DFT results

According to r²SCAN with HSE06 band edges, nitrogen substituting for oxygen (N_O) in CuBO2 (space group I-42d) has a structural relaxation energy after a defect of charge -1 captures a hole of 0.36 eV.
According to r²SCAN with HSE06 band edges, a substitutional iodine atom (I_Ge) in Ge (remark: further charges may be stable) has a relaxation energy E_rel (electron capture, initial charge +1) of 0.06 eV and an emission FWHM at 300 K for electron capture in charge state +1 of 0.13 eV.